DFT results

Rb2CrI6 (space group Fm-3m); r²SCAN+U+rVV10; energy above the ground-state hull: 42 meV atom⁻¹; Fermi-level density of states: 0.69 per eV per atom; γ_band: 14.76 mJ/(mol K²); theoretical density: 4.71 g/cc; formation energy with SOC: -0.984 eV per atom